Q: What does DFT (PBEsol) give for Al2Ge2O7 (C2/c)?
A: The shear modulus is 60 GPa and the Young's modulus is 153 GPa.

Q: What does DFT (r2SCAN) give for Ag2Au3Ga (C2/c)?
A: The permittivity at 633 nm (ε1) is -20 and the permittivity at 633 nm (ε2) is 8.2.

Q: What does a learned potential give for a-Si19.5Mg9.7Y9.7O56.8N4.3?
A: The density is 3.349 g/cm³, the number density is 77.097 atoms/nm³ and the mean coordination of the cations is 4.868.

Task: estimate the DFT (PBEsol) result for Ta4SiCN2 (Pmm2).
Answer: lowest optical phonon at the zone centre (negative if imaginary) 76.76 cm⁻¹, electron-phonon coupling constant λ 0.470 and electrons' mean free path at 300 K 3.960 nm